{"compound": "Bi2Hg3P4", "space_group": "Pm, monoclinic", "method": "r2SCAN+rVV10", "net moment [μB/atom]": 0.00}
{"compound": "Ti6LaO12", "space_group": "Cm, monoclinic", "method": "r2SCAN+U", "net moment [μB/atom]": 0.16}
{"compound": "CuCeOSe", "space_group": "P4/nmm, tetragonal", "method": "r2SCAN", "net moment [μB/atom]": 0.25}
{"compound": "Ga3FeLa", "space_group": "I4mm, tetragonal", "method": "MS-B86bl", "net moment [μB/atom]": 0.51}
{"compound": "CoCu6O8", "space_group": "Fm-3m, cubic", "method": "r2SCAN+U", "net moment [μB/atom]": 0.07}
{"compound": "Ti3Al2Si2O13", "space_group": "P312, trigonal", "method": "r2SCAN", "net moment [μB/atom]": 0.00}
{"compound": "ZnTc2MoW2Hf2", "space_group": "P4/mmm, tetragonal", "method": "r2SCAN", "net moment [μB/atom]": 0.00}
{"compound": "CdCuF4", "space_group": "I4/mcm, tetragonal", "method": "r2SCAN", "net moment [μB/atom]": 0.00}